1. Ba2IrO6Rb2 (C2/m): r²SCAN shifted to the HSE06 gap refractive index along c* at a wavelength of 589 nm 2.13, index of refraction at 22° to the b-axis for a wavelength of 589 nm 2.31, refractive index at 589 nm in a direction 22° from the a axis 2.39
2. Al6As12Ge2Hg3Si (I222): r²SCAN+rVV10 modulus of rigidity (G) 39 GPa, modulus of elasticity 99 GPa
3. MnAl2I8 (C2/m): r²SCAN+U+rVV10 E_above_hull 0.0 meV/atom, crystal density 4.32 g/cm3, spin-orbit-corrected formation energy per atom -0.752 eV per atom
4. C20H14N2O2 (P21/c): r²SCAN+rVV10 average electron effective mass 6.40 m_e
5. Br2Cu (C2/m): r²SCAN+rVV10 average electron effective mass 2.90 m_e
6. Ca2Cu6Mg2Zn9 (R-3m), (11-20) surface plane: r2SCAN meta-GGA surface energy per unit area 1.14 J m-2
7. Na(110) on BN(110) (zinc blende structure): r²SCAN+rVV10 with HSE06 band edges n-type barrier height 1.47 eV
8. Ge4La2PtRu3 (P-4m2): r2SCAN meta-GGA K_0 126 GPa